DFT results

Q: What does r2SCAN give for Cr4YC4 (I4/m, No. 87) (remark: metallic, and in good metals electrons carry most of the heat)?
A: The K/G is 1.85, the longitudinal sound velocity is 7.64 km/s, the shear sound velocity is 4.28 km/s, the average sound velocity is 4.77 km/s, the Debye temperature (Θ_D) is 642 K and the minimum lattice thermal conductivity is 1.8 W m-1 K-1.

Task: estimate the r²SCAN+rVV10 result for SnZn2Se4 (P-42m, No. 111).
Answer: density-of-states mass of conduction electrons 0.18 mₑ, conduction band effective density of states N_c at 300 K 1.8e+18 cm^-3, splitting between the lowest and second-lowest conduction bands 1.84 eV, effective hole mass 0.65 mₑ, hole DOS mass m_dh 0.72 mₑ and effective valence band density of states (300 K) 1.5e+19 cm^-3